DFT results

With SCAN, we obtain for Cd5SSe4 [I4/mmm] a unit cell volume of 447.1 Å³, a number of formula units Z of 2 and a volume per atom of 22.35 Å³.
With r2SCAN, we obtain for monoclinic Mg4ZnS4Te [Cm] a unit cell volume (20 atoms) of 476.5 Å³.
With r2SCAN, we obtain for AgYO2 [P63/mmc] a volume of the conventional unit cell (Z = 2) of 113.5 Å³ and a volume per atom of 14.19 Å³.
Calculations on rhombohedral Ti5Ga2C3 [R-3m] with r2SCAN yield a cell volume V (hexagonal axes, 30 atoms) of 388.5 Å³.
Calculations on cubic perovskite SrTaO3 [Pm-3m] with PBE yield a cell volume of 67.25 Å³ and a number of formula units Z of 1.
Calculations on rhombohedral tin disulfide [R-3m] with HSE06+D3 yield a cell volume V (hexagonal axes) of 587.8 Å³, a number of formula units Z of 9 and a volume per atom of 21.77 Å³.
With N12, we obtain for orthorhombic MgZn2Se2Te [Imm2] a unit cell volume of 305.8 Å³ and a number of formula units Z of 2.
With r2SCAN+D3(BJ), we obtain for monoclinic C10H4As2S2 [P2_1/c] a cell volume of 445.5 Å³ and a number of atoms in the cell of 36.
With PBE+U, we obtain for orthorhombic Sr3Ru2FeO9 [Cmcm] a unit cell volume (60 atoms) of 763.2 Å³.
With r2SCAN, we obtain for tetragonal Y4Au3Zn [P4/mmm] a unit cell volume of 183.4 Å³ and a number of atoms in the cell of 8.
With rev-vdW-DF2, we obtain for LaPtAl3 [I4mm] a unit cell volume (10 atoms) of 203.4 Å³.
With MACE-MPA-0 (machine-learned potential), we obtain for monoclinic Al2RuFeO6 [C2/m] a unit-cell volume (20 atoms) of 251.1 Å³.
Calculations on cubic Cr8Ni12B6Sn3 [Fm-3m] with PBE yield a cell volume (Z = 4) of 1269 Å³.
With PBE, we obtain for orthorhombic Mo9Os4Co2 [Cmm2] a unit cell volume (Z = 4) of 888.0 Å³ and a volume per atom of 14.80 Å³.
With PET-OMAD-S (machine-learned potential), we obtain for tetragonal Sc2SeI4 [I4/mmm] a volume of the conventional unit cell (Z = 2) of 404.0 Å³.
Calculations on CuVSeTe [Pmm2] with rev-vdW-DF2 yield a conventional cell volume (Z = 1) of 88.81 Å³ and a volume per atom of 22.20 Å³.
With r2SCAN, we obtain for orthorhombic Sc2PdPt2 [Ama2] a cell volume V of 341.0 Å³, a number of formula units Z of 4 and a volume per atom of 17.05 Å³.
Calculations on tetragonal Ba2SrHf3O9 [P4/mmm] with MACE-MPA-0 (machine-learned potential) yield a conventional cell volume of 219.6 Å³, a number of atoms in the cell of 15 and a volume per atom of 14.64 Å³.
Calculations on Ag2La4HgSn [Pmmm] with r2SCAN yield a unit cell volume of 232.4 Å³ and a number of formula units Z of 1.
With r2SCAN, we obtain for tetragonal aluminum arsenate [I-4] a cell volume of 196.6 Å³ and a number of formula units Z of 2.
With BEEF-vdW, we obtain for Cd5STe4 [I-4] a unit-cell volume of 696.9 Å³, a number of formula units Z of 2 and a volume per atom of 34.85 Å³.
Calculations on B1 cadmium selenide with PBEsol yield a unit-cell volume of 178.2 Å³, a number of formula units Z of 4 and a volume per atom of 22.28 Å³.
Calculations on orthorhombic BO2N [Pmm2] with PBEsol yield a volume of the conventional unit cell (Z = 1) of 36.85 Å³ and a volume per atom of 9.212 Å³.
With r2SCAN, we obtain for tetragonal FeCo2 [I4/mmm] a conventional cell volume of 66.72 Å³, a number of formula units Z of 2 and a volume per atom of 11.12 Å³.
With rVV10, we obtain for rhombohedral magnesium indium selenide [R-3m] a unit cell volume (hexagonal axes, Z = 3) of 594.3 Å³.
With PBE, we obtain for orthorhombic Al2SeS [Pmn2_1] a unit cell volume of 203.1 Å³ and a number of formula units Z of 2.
Calculations on orthorhombic SnMgSe2 [Pmmn] with r2SCAN+rVV10 yield a cell volume (Z = 2) of 225.6 Å³.
Calculations on tetragonal MnW3Co8 [P-4m2] with SevenNet-l3i5 (machine-learned potential) yield a volume of the conventional unit cell (Z = 1) of 142.2 Å³.
With r2SCAN, we obtain for tetragonal La2Pt4Ge3P [P-4m2] a unit cell volume of 191.7 Å³ and a number of formula units Z of 1.
Calculations on rhombohedral VW [R-3m] with MACE-MPA-0 (machine-learned potential) yield a conventional cell volume (hexagonal axes) of 91.65 Å³ and a number of atoms in the cell of 6.
Calculations on tetragonal BaPt2P2 [I4/mmm] with r2SCAN yield a cell volume (10 atoms) of 208.2 Å³.
With PET-OMAD-S+D3(BJ) (machine-learned potential), we obtain for SnBiSe3 [R-3] a unit cell volume (hexagonal axes) of 795.0 Å³ and a number of formula units Z of 6.